DFT results

[r2SCAN+rVV10 with HSE06 band edges] rhombohedral NaInSe2(10-14)/cubic BaSnO3(100) interface: valence band lineup (NaInSe2 measured from BaSnO3) = 0.908 eV, conduction band lineup (NaInSe2 measured from BaSnO3) = 0.105 eV
[r2SCAN meta-GGA] InMg2Sn2Sr (P-3m1): enthalpy of formation = -0.36 eV per atom
[HSE06 hybrid DFT] GaIn3S3Se3 (R3), -1% biaxial strain in the (0001) plane: computed band gap = 0.39 eV
[r2SCAN meta-GGA] La3Co7Al2 (R-3m): principal EFG component V_zz at the Al site = -2.12 ×10²¹ V/m², EFG asymmetry (Al) = 0.00, modulus of the aluminum nuclear quadrupole coupling e²Qq/h = 7.50 MHz, highest NQR transition frequency for Al = 2.25 MHz
[r2SCAN meta-GGA] DyPd2Si (Pnma): unscreened Drude plasma energy = 2.46 eV, smallest principal Drude plasma energy ħω_p = 1.93 eV, first (lowest) plasmon energy = 15.45 eV, opaque-surface solar absorptance α_sol = 46 %, daylight transmittance of a 10 nm film = 24 %, spectral width of the indefinite-permittivity range = 0.00 eV
[r2SCAN meta-GGA] Ru2W (C2/m): average Bader charge of W = 0.65 e, average Bader charge of Ru = -0.33 e
[DFT (PBEsol)] IrV (Pm-3m): D(E) averaged from about 0.2 eV below to about 0.2 eV above E_F = 1.503 states/eV per atom, avg. Fermi velocity v_F = 3.088 10⁵ m/s, spin polarization near E_F = 36.97 %, largest local spin magnetic moment μ_spin = 1.091 μB
[DSH] Br6CsIn2Rb (Cm): computed E_g^dir = 5.242 eV
[r2SCAN meta-GGA] Au2HoSi2 (I4/mmm): mean imaginary dielectric constant ε₂ due to interband transitions at wavelengths of 800 to 2500 nm = 24
[DFT (PBEsol)] Sc2ZrNiCu2Ga3 (Imm2): D(E) averaged from about 0.4 eV below to about 0.4 eV above E_F = 0.512 states/eV per atom, energy relative to the ordered Amm2 structure = -0.360 meV atom⁻¹
[HSE06 hybrid DFT] cubic InP (F-43m), complex formed by Be substituting for In and an In-site vacancy (remark: Be_In–v_In(0) can rearrange into a lower defect; the host may rearrange around Be_In–v_In(0); Be_In–v_In can rearrange into a lower defect; shallow levels aren't counted): maximum stable defect charge q = 0 e
[r2SCAN+U] MnF2 (Pbcn): energy above the convex hull = 0.0 meV atom⁻¹, D_calc = 3.99 g/cm³ [measured: density = 3.99 g/cm³ (orthorhombic high-pressure phase (II), X-ray density, X-ray diffraction)]
[BEEF-vdW] Cu2GaRuSc4 (R-3m), Sn substituting for Ga, 1 in 4: substitutional energy = 0.12 eV
[DFT (PBEsol)] SbSc2Se (P4/mmm): elastic constant C13 = 23.90 GPa, elastic constant C33 = 195.2 GPa, elastic constant C44 = 30.40 GPa, VRH Poisson's ratio = 0.260, polycrystalline longitudinal elastic wave velocity v_l = 5.061 km/s, S-wave velocity of the polycrystalline material = 2.882 km/s
[r2SCAN + spin-orbit coupling] CaCd2O4Zn (P2/m): valence-band spin splitting = 0.00 meV, spin-splitting parameter α of the valence band = 0.00 eV Å, conduction band spin-splitting energy = 0.00 meV, coefficient α of the linear-in-k spin splitting in the conduction band = 0.00 eV Å
[HSE06 hybrid DFT] C3MnN3Rb (P2_1/c), Rb 3d5/2: E_B referred to the valence-band maximum (VBM) = 108.70 eV
[r2SCAN meta-GGA] CuLi2O8W2 (P-1), (2 -1 0) slab, terminated by O (out of CuO4) over LiO2, W, CuO3 (out of CuO4) and W: outward relaxation of surface O atoms relative to the slab center = -0.18 Å
[WC] HfWGe2Si2 (P4mm): D(E) averaged from about 0.2 eV below to about 0.2 eV above E_F = 0.290 states/eV per atom
[vdW-DF-cx] GeS (Imma), at 6 GPa: D(E) averaged from about 0.2 eV below to about 0.2 eV above E_F = 0.082 states/eV per atom
[r2SCAN meta-GGA] CCl2N2Sr2 (C2/m), at 300 K: frequency at 50% cumulative lattice thermal conductivity for 100 nm grains = 71 cm⁻¹, frequency at 90% cumulative lattice thermal conductivity for 100 nm grains = 145 cm⁻¹
[r2SCAN meta-GGA] GaLi3O5Si (Pna2_1): Ga 4s PDOS per atom integrated over occupied states = 0.5, occupied Ga 4s band center relative to the valence band maximum = -5.83 eV, Ga 4p PDOS per atom integrated over occupied states = 0.8, occupied Ga 4p band center relative to the valence band maximum = -3.68 eV, Si 3p PDOS per atom integrated over occupied states = 0.9, occupied Si 3p band center relative to the valence band maximum = -3.51 eV
[DFT-LDA] AgInSe2 (R-3m), +0.75% uniaxial strain along [1-100]: D(E) averaged from about 0.2 eV below to about 0.2 eV above E_F = 0.359 states/eV per atom, avg. Fermi velocity v_F = 4.238 10⁵ m/s, ΔE vs. the undeformed cell = 0.279 meV atom⁻¹, uniaxial stress (+ tensile, − compressive) = 0.584 GPa
[r2SCAN meta-GGA] Pb2ZrTiO6 (P4mm): largest electronic linear electro-optic coefficient r^el = 1.62 pm/V
[r2SCAN+rVV10] P63mc BeO(10-10) on Fm-3m Pd(100) (remark: this method missed its lab check): out-of-plane static dielectric constant of the film = 6.71